First-principles data

We ran rSCAN on In2CS in P3m1, trigonal and found that its unit cell volume is 83.14 Å³, its number of formula units Z is 1 and its volume per atom is 20.78 Å³.
We ran r²SCAN+rVV10 on BaOsNbO6 in P312, trigonal and found that its unit cell volume (Z = 1) is 137.7 Å³.
When AgF3 in Cmmm, orthorhombic is calculated with PBE, the unit cell volume is 129.4 Å³ and the number of atoms in the cell is 8.
When MnTe2O5 in Pbcn is calculated with r²SCAN+U, the volume of the conventional unit cell is 497.0 Å³, the number of atoms in the cell is 32 and the volume per atom is 15.53 Å³.
We ran HSE12s on MgLa3O in Pm-3m, cubic and found that its cell volume V is 135.1 Å³ and its number of atoms in the cell is 5.
When CoAl in R-3m, rhombohedral is calculated with PBEsol, the unit cell volume (hexagonal axes) is 71.68 Å³ and the number of formula units Z is 3.
We ran PBEsol on NaInGeO4 in I-4, tetragonal and found that its unit cell volume (Z = 2) is 226.1 Å³ and its volume per atom is 16.15 Å³.
We ran HSE06 on ScMnRhPt in F-43m, cubic and found that its unit cell volume is 254.7 Å³ and its number of formula units Z is 4.
When ScRhGe in P-62m is calculated with r2SCAN, the unit-cell volume is 147.6 Å³, the number of formula units Z is 3 and the volume per atom is 16.40 Å³.
We ran PET-OMAD-S+D3(BJ) (machine-learned potential) on Se in C2/c, monoclinic and found that its volume of the unit cell is 191.6 Å³, its number of atoms in the cell is 8 and its volume per atom is 23.95 Å³.
We ran rev-vdW-DF2 on CuO2 in I41/amd, tetragonal and found that its cell volume V (Z = 4) is 130.3 Å³.
We ran PBEsol on Ga3BP4 in Amm2, orthorhombic and found that its volume of the unit cell is 284.6 Å³, its number of formula units Z is 2 and its volume per atom is 17.79 Å³.
When Pt5Zn2Al in Pbam is calculated with PBEsol, the cell volume (Z = 2) is 229.0 Å³ and the volume per atom is 14.31 Å³.
When NaReS4 in I41/amd, tetragonal is calculated with SCAN, the conventional cell volume (24 atoms) is 663.4 Å³ and the volume per atom is 27.64 Å³.
When RuCu3Ni2 in P3m1 is calculated with rMS-RPBEl, the unit-cell volume is 70.46 Å³, the number of formula units Z is 1 and the volume per atom is 11.74 Å³.
When ErHSe in P-6m2 is calculated with r²SCAN+rVV10, the volume of the unit cell (3 atoms) is 47.37 Å³ and the volume per atom is 15.79 Å³.
When YRh2Si in Cmcm is calculated with r2SCAN, the conventional cell volume is 280.6 Å³, the number of atoms in the cell is 16 and the volume per atom is 17.54 Å³.
When Sr2Co2CuO5 in Amm2, orthorhombic is calculated with PBEsol (remark: doubtful), the conventional cell volume is 256.1 Å³ and the number of atoms in the cell is 20.
We ran r2SCAN on TaRh4 in I4/m, tetragonal and found that its unit cell volume is 144.0 Å³ and its number of atoms in the cell is 10.
When Au2InSi3 in P-4m2 is calculated with LDA, the unit cell volume is 115.1 Å³ and the number of atoms in the cell is 6.
We ran r2SCAN on Ba7Ta6O21 in P63mc, hexagonal and found that its volume of the unit cell (68 atoms) is 975.1 Å³.
When YCr(BO3)2 in R-3, rhombohedral is calculated with HSE06, the volume of the conventional unit cell (hexagonal axes, 30 atoms) is 304.5 Å³ and the volume per atom is 10.15 Å³.
When Sr2Ni2Si in R-3m, rhombohedral is calculated with r²SCAN+rVV10, the cell volume V (hexagonal axes, 15 atoms) is 376.9 Å³.
When NdMg4Te5 in P-6m2, hexagonal is calculated with r²SCAN+rVV10, the conventional cell volume is 272.4 Å³ and the number of formula units Z is 1.